Simulation summary

| Crystal | Space group | Functional | Result |
|---|---|---|---|
| Na6Ni3MnSb2O12 | P2 | r2SCAN+U | mean Bader effective charge QB of Na 0.87 e; mean Bader effective charge QB of Ni 1.28 e; mean Bader effective charge QB of Mn 1.49 e; mean Bader effective charge QB of Sb 2.96 e; mean Bader effective charge QB of O -1.37 e |
| C9H21P | P-1 | r2SCAN+rVV10 | mean Bader effective charge QB of C -0.18 e; mean Bader effective charge QB of H 0.00 e; mean Bader effective charge QB of P 1.54 e |
| BaSn | Cmcm | r2SCAN | mean Bader effective charge QB of Ba 1.19 e; mean Bader effective charge QB of Sn -1.19 e |
| V5Cr4Ni | P4/mmm | r2SCAN | mean Bader effective charge QB of V 0.55 e; mean Bader effective charge QB of Cr -0.43 e; mean Bader effective charge QB of Ni -1.04 e |